Calculated properties

1. Sc2Pd4Al3 in Cmce: r²SCAN E_above_hull 35 meV atom⁻¹, cohesive energy 4.81 eV/atom, electronic DOS g(EF) 0.50 per eV per atom, unrenormalized Sommerfeld coefficient γ0 10.62 mJ/(mol K²), D_calc 6.65 g/cm3
2. Ba2Pd6BiAs in R-3m: r²SCAN E_above_hull 62 meV atom⁻¹, cohesive energy 3.99 eV/atom, electronic DOS g(EF) 0.53 per eV per atom, unrenormalized Sommerfeld coefficient γ0 12.6 mJ/(mol K²), D_calc 8.40 g/cm3, ΔEf with SOC -0.597 eV/atom
3. CeAuO in P4/nmm, No. 129: r²SCAN E_above_hull 0.0 meV atom⁻¹, cohesive energy 5.78 eV/atom, electronic DOS g(EF) 0.62 per eV per atom, unrenormalized Sommerfeld coefficient γ0 4.35 mJ/(mol K²), D_calc 10.08 g/cm3, ΔEf with SOC -2.353 eV/atom
4. ZrRh5As in P4/mmm, No. 123: r²SCAN E_above_hull 26 meV atom⁻¹, cohesive energy 5.73 eV/atom, electronic DOS g(EF) 0.64 per eV per atom, unrenormalized Sommerfeld coefficient γ0 10.57 mJ/(mol K²), D_calc 10.53 g/cm3
5. MnRhCuGa in F-43m: r²SCAN E_above_hull 70 meV atom⁻¹, cohesive energy 4.23 eV/atom, electronic DOS g(EF) 0.39 per eV per atom, unrenormalized Sommerfeld coefficient γ0 3.72 mJ/(mol K²), D_calc 9.00 g/cm3
6. Fe4RuIr3 in I4/mmm, No. 139: r²SCAN E_above_hull 7 meV atom⁻¹, cohesive energy 5.95 eV/atom, electronic DOS g(EF) 0.30 per eV per atom, unrenormalized Sommerfeld coefficient γ0 5.68 mJ/(mol K²), D_calc 14.11 g/cm3, ΔEf with SOC -0.153 eV/atom
7. CePuVN4 in P-1: r²SCAN E_above_hull 16 meV atom⁻¹, cohesive energy 5.89 eV/atom, electronic DOS g(EF) 0.33 per eV per atom, unrenormalized Sommerfeld coefficient γ0 5.53 mJ/(mol K²), D_calc 9.24 g/cm3, ΔEf with SOC -1.464 eV/atom
8. La2Rh5SnB2 in P4/mbm, No. 127: r²SCAN E_above_hull 50 meV atom⁻¹, cohesive energy 5.80 eV/atom, electronic DOS g(EF) 0.31 per eV per atom, unrenormalized Sommerfeld coefficient γ0 7.4 mJ/(mol K²), D_calc 9.78 g/cm3, ΔEf with SOC -0.724 eV/atom